Calculated properties

C15 ScIr2 | DFT (r2SCAN) | field gradient Vzz (Sc): 0.00 ×10²¹ V/m²
CaInPuCl6 (P-31c, No. 163) | r2SCAN+U | field gradient Vzz (Ca): 0.45 ×10²¹ V/m² | field gradient's asymmetry (Ca): 0.27 | quadrupole coupling size (Ca): 0.447 MHz | highest NQR line (Ca): 0.095 MHz | field gradient Vzz (In): -0.192 ×10²¹ V/m² | field gradient's asymmetry (In): 0.43